Calculated properties

Q: What does r2SCAN give for monoclinic Ba₂YBiO₆ (#12)?
A: The unit-cell volume is 317.4 Å³, the number of atoms in the cell is 20 and the volume per atom is 15.87 Å³.

Task: estimate the optB86b-vdW result for tetragonal TaW₃ (#129).
Answer: unit-cell volume (Z = 2) 130.8 Å³

Task: estimate the r2SCAN result for BePtSe2 (P42/mmc).
Answer: unit-cell volume (Z = 2) 155.1 Å³ and volume per atom 19.39 Å³

Q: What does r2SCAN give for rhombohedral HfSiC₂ (#160)?
A: The unit-cell volume (hexagonal axes) is 157.2 Å³ and the number of atoms in the cell is 12.

Task: estimate the PET-MAD-S 1.6 (machine-learned potential) result for MgAgCu (Imma).
Answer: unit-cell volume 198.5 Å³ and number of formula units Z 4

Q: What does PET-OMAD-S (machine-learned potential) give for monoclinic TaNbTe₅ (#6)?
A: The unit-cell volume is 241.6 Å³ and the number of formula units Z is 1.

Task: estimate the PBEsol result for monoclinic Sb₃Al₂AsN₂P₂ (#8).
Answer: unit-cell volume 411.3 Å³ and number of atoms in the cell 20

Task: estimate the PBEsol result for rhombohedral Mg₂Hg₂S₃Se (#160).
Answer: unit-cell volume (hexagonal axes, 24 atoms) 593.7 Å³

Q: What does PBEsol give for zinc-blende SiGe (F-43m) (remark: doubtful)?
A: The unit-cell volume (8 atoms) is 170.0 Å³.

Task: estimate the PET-MAD-S 1.6+D3(BJ) (machine-learned potential) result for half-Heusler HfPtGe (#216).
Answer: unit-cell volume (12 atoms) 226.5 Å³

Task: estimate the MACE-MPA-0 (machine-learned potential) result for orthorhombic ZnGeN₂ (#33).
Answer: unit-cell volume 189.5 Å³ and number of atoms in the cell 16

Q: What does MACE-MPA-0 (machine-learned potential) give for cubic TiAlCo₄ (#216)?
A: The unit-cell volume is 291.6 Å³ and the number of atoms in the cell is 24.

Task: estimate the r2SCAN result for hexagonal Hf₂MoBe₃ (#194).
Answer: unit-cell volume (12 atoms) 168.6 Å³

Q: What does r2SCAN give for Ca3In12Sn (P4/mmm)?
A: The unit-cell volume (Z = 1) is 416.5 Å³.

Task: estimate the revPBE result for γ′-Fe4N (Pm-3m).
Answer: unit-cell volume 55.60 Å³ and number of formula units Z 1

Q: What does r2SCAN+U give for monoclinic Cu₃GeO₄ (#12)?
A: The unit-cell volume (Z = 2) is 179.5 Å³.

Task: estimate the r2SCAN result for barium tetragermanate-type BaSi₄O₉ (#150).
Answer: unit-cell volume (Z = 3) 493.1 Å³

Task: estimate the EAM (force field) result for orthorhombic FeAu₅ (#65) (remark: not the ground state).
Answer: unit-cell volume 191.7 Å³ and number of formula units Z 2

Task: estimate the r2SCAN result for tetragonal LiCu₅AgBe₃ (#99).
Answer: unit-cell volume 111.8 Å³ and number of atoms in the cell 10

Q: What does r2SCAN+rVV10 give for rhombohedral FrTlH (#166)?
A: The unit-cell volume (hexagonal axes) is 594.5 Å³, the number of formula units Z is 6 and the volume per atom is 33.03 Å³.

Q: What does PBEsol give for RuO2 (Pa-3)?
A: The unit-cell volume is 111.9 Å³ and the number of formula units Z is 4.

Task: estimate the LDA result for tetragonal WGeO₄ (#123).
Answer: unit-cell volume (Z = 1) 57.09 Å³

Task: estimate the r2SCAN result for rhombohedral La₂MgNi₉ (#160).
Answer: unit-cell volume (hexagonal axes, Z = 3) 514.4 Å³

Q: What does PBE give for tetragonal Hf₂Au (#139)?
A: The unit-cell volume is 123.2 Å³, the number of formula units Z is 2 and the volume per atom is 20.54 Å³.

Q: What does PBE give for trigonal MgSn₂Zn₅Te₈ (#156)?
A: The unit-cell volume is 534.9 Å³, the number of atoms in the cell is 16 and the volume per atom is 33.43 Å³.

Task: estimate the r2SCAN result for trigonal LiPd₂Au₉ (#164).
Answer: unit-cell volume (Z = 1) 200.5 Å³

Q: What does r2SCAN give for orthorhombic La₃Ni₄Si₄ (#71)?
A: The unit-cell volume is 406.6 Å³ and the number of formula units Z is 2.

Task: estimate the HSE06 result for orthorhombic La₂BiSbO₄Te₂ (#38).
Answer: unit-cell volume (20 atoms) 411.4 Å³

Q: What does PET-OMAD-S (machine-learned potential) give for LiYS2 (R-3m)?
A: The unit-cell volume (hexagonal axes) is 235.1 Å³ and the number of atoms in the cell is 12.

Task: estimate the r2SCAN result for cubic Ag₃VTe₄ (#215).
Answer: unit-cell volume 263.2 Å³ and number of atoms in the cell 8

Task: estimate the PBEsol result for orthorhombic LaAlO₃ (#74).
Answer: unit-cell volume (Z = 4) 215.9 Å³ and volume per atom 10.80 Å³

Q: What does r2SCAN give for YZr4N4 (C2/m)?
A: The unit-cell volume (18 atoms) is 251.8 Å³.